First-principles data

monoclinic ScPd3Ge2 in C2/m by r²SCAN -> Sc 3d orbital occupancy per atom 1.7, DOS-weighted average of E − EF over occupied Sc 3d states -2.09 eV, Pd 4d orbital occupancy per atom 9.3, DOS-weighted average of E − EF over occupied Pd 4d states -3.67 eV, Ge 4s orbital occupancy per atom 1.4, DOS-weighted average of E − EF over occupied Ge 4s states -9.25 eV
monoclinic AuGaSn3 in C2/c by r²SCAN -> Sn 5s orbital occupancy per atom 1.6, DOS-weighted average of E − EF over occupied Sn 5s states -6.89 eV, Sn 5p orbital occupancy per atom 2.4, DOS-weighted average of E − EF over occupied Sn 5p states -3.29 eV
tetragonal Nb5Ga2Al in I4/mcm by r²SCAN -> Nb 4d orbital occupancy per atom 4.2, DOS-weighted average of E − EF over occupied Nb 4d states -1.74 eV, Ga 4s orbital occupancy per atom 1.0, DOS-weighted average of E − EF over occupied Ga 4s states -6.85 eV, Ga 4p orbital occupancy per atom 2.2, DOS-weighted average of E − EF over occupied Ga 4p states -2.66 eV
Sr4NF5 in Immm by r²SCAN -> N 2p orbital occupancy per atom 4.9, occupied N 2p band center relative to the valence band maximum -0.46 eV, F 2p orbital occupancy per atom 5.8, occupied F 2p band center relative to the valence band maximum -5.92 eV
monoclinic Eu2(CO3)3 in C2 by r²SCAN -> O 2p orbital occupancy per atom 4.7, occupied O 2p band center relative to the valence band maximum -3.00 eV
tetragonal BaNbO2N in P4/mmm by r²SCAN -> Ba 5p orbital occupancy per atom 5.9, occupied Ba 5p band center relative to the valence band maximum -11.73 eV, Nb 4d orbital occupancy per atom 2.7, occupied Nb 4d band center relative to the valence band maximum -4.30 eV, O 2p orbital occupancy per atom 5.0, occupied O 2p band center relative to the valence band maximum -4.05 eV
monoclinic C13H17NO4S in P2_1 by r²SCAN+rVV10 -> C 2p orbital occupancy per atom 2.8, occupied C 2p band center relative to the valence band maximum -4.66 eV, H 1s orbital occupancy per atom 0.7, occupied H 1s band center relative to the valence band maximum -5.29 eV, O 2p orbital occupancy per atom 4.5, occupied O 2p band center relative to the valence band maximum -4.18 eV
monoclinic Sr2In3Ge2 in C2/m by r²SCAN -> Ge 4p orbital occupancy per atom 3.2, DOS-weighted average of E − EF over occupied Ge 4p states -2.40 eV
triclinic C18H28N4O8 in P-1 by r²SCAN+rVV10 -> N 2p orbital occupancy per atom 3.7, occupied N 2p band center relative to the valence band maximum -5.97 eV
monoclinic La5Ag2 in C2/c by r²SCAN -> La 5d orbital occupancy per atom 2.3, DOS-weighted average of E − EF over occupied La 5d states -1.09 eV, La 4f orbital occupancy per atom 0.1, DOS-weighted average of E − EF over occupied La 4f states -1.02 eV, Ag 4d orbital occupancy per atom 9.6, DOS-weighted average of E − EF over occupied Ag 4d states -5.28 eV
hexagonal BaO in P6_3/mmc by r²SCAN+rVV10 -> Ba 5p orbital occupancy per atom 6.0, occupied Ba 5p band center relative to the valence band maximum -10.96 eV, O 2p orbital occupancy per atom 5.4, occupied O 2p band center relative to the valence band maximum -1.01 eV
orthorhombic AgCr(SeO3)2 in Pna2_1 by r²SCAN+U -> Ag 4d orbital occupancy per atom 9.9, occupied Ag 4d band center relative to the valence band maximum -1.73 eV, Cr 3d orbital occupancy per atom 4.1, occupied Cr 3d band center relative to the valence band maximum -2.33 eV, Se 4p orbital occupancy per atom 2.1, occupied Se 4p band center relative to the valence band maximum -5.70 eV
monoclinic RbFeCrS3 in P2_1/m by r²SCAN -> S 3p orbital occupancy per atom 4.8, DOS-weighted average of E − EF over occupied S 3p states -3.54 eV
orthorhombic BaZn2Ga in Amm2 by r²SCAN -> Ba 5p orbital occupancy per atom 6.0, DOS-weighted average of E − EF over occupied Ba 5p states -14.00 eV, Zn 3d orbital occupancy per atom 10, DOS-weighted average of E − EF over occupied Zn 3d states -7.44 eV, Ga 4s orbital occupancy per atom 1.5, DOS-weighted average of E − EF over occupied Ga 4s states -6.06 eV
tetragonal Sr2Ir4AlSi3 in P-4m2 by r²SCAN -> Ir 5d orbital occupancy per atom 8.3, DOS-weighted average of E − EF over occupied Ir 5d states -3.23 eV, Al 3p orbital occupancy per atom 2.0, DOS-weighted average of E − EF over occupied Al 3p states -4.08 eV, Si 3p orbital occupancy per atom 2.9, DOS-weighted average of E − EF over occupied Si 3p states -4.17 eV
monoclinic Ba2InGe2 in C2/m by r²SCAN -> Ba 5p orbital occupancy per atom 6.0, DOS-weighted average of E − EF over occupied Ba 5p states -13.83 eV, In 5s orbital occupancy per atom 1.3, DOS-weighted average of E − EF over occupied In 5s states -5.44 eV, In 5p orbital occupancy per atom 2.5, DOS-weighted average of E − EF over occupied In 5p states -2.37 eV
tetragonal BaBi2Al4O12 in I4/m by r²SCAN -> Ba 5p orbital occupancy per atom 5.9, occupied Ba 5p band center relative to the valence band maximum -10.60 eV, Bi 6s orbital occupancy per atom 1.0, occupied Bi 6s band center relative to the valence band maximum -8.90 eV, Bi 6p orbital occupancy per atom 1.1, occupied Bi 6p band center relative to the valence band maximum -4.15 eV
monoclinic LiIn2PaSe4 in P2/m by r²SCAN+rVV10 -> In 5s orbital occupancy per atom 1.8, occupied In 5s band center relative to the valence band maximum -3.29 eV, In 5p orbital occupancy per atom 1.0, Pa 6d orbital occupancy per atom 2.8, Pa 5f orbital occupancy per atom 1.6, occupied Pa 5f band center relative to the valence band maximum -1.73 eV
tetragonal VFe4Pd5 in P4/mmm by r²SCAN -> V 3d orbital occupancy per atom 3.8, DOS-weighted average of E − EF over occupied V 3d states -1.68 eV, Fe 3d orbital occupancy per atom 6.5, DOS-weighted average of E − EF over occupied Fe 3d states -3.20 eV, Pd 4d orbital occupancy per atom 9.3, DOS-weighted average of E − EF over occupied Pd 4d states -3.62 eV
orthorhombic YInTe2 in Amm2 by r²SCAN+rVV10 -> Te 5p orbital occupancy per atom 4.4, occupied Te 5p band center relative to the valence band maximum -3.43 eV
rhombohedral Sc2MnAl3 in R-3m by r²SCAN -> Sc 3d orbital occupancy per atom 1.8, DOS-weighted average of E − EF over occupied Sc 3d states -1.50 eV, Mn 3d orbital occupancy per atom 5.7, DOS-weighted average of E − EF over occupied Mn 3d states -2.70 eV, Al 3p orbital occupancy per atom 2.6, DOS-weighted average of E − EF over occupied Al 3p states -3.05 eV
KAtO3 in R3m by r²SCAN -> K 3p orbital occupancy per atom 6.0, occupied K 3p band center relative to the valence band maximum -12.60 eV, At 6p orbital occupancy per atom 1.9, occupied At 6p band center relative to the valence band maximum -5.60 eV, O 2p orbital occupancy per atom 5.0, occupied O 2p band center relative to the valence band maximum -2.66 eV
trigonal HgCr2O7 in P3_2 by r²SCAN+rVV10 -> Hg 5d orbital occupancy per atom 9.7, occupied Hg 5d band center relative to the valence band maximum -4.74 eV, Cr 3d orbital occupancy per atom 3.9, occupied Cr 3d band center relative to the valence band maximum -3.79 eV, O 2p orbital occupancy per atom 4.6, occupied O 2p band center relative to the valence band maximum -2.43 eV
orthorhombic LaMnNi4 in Cmmm by r²SCAN -> Ni 3d orbital occupancy per atom 8.9, DOS-weighted average of E − EF over occupied Ni 3d states -1.80 eV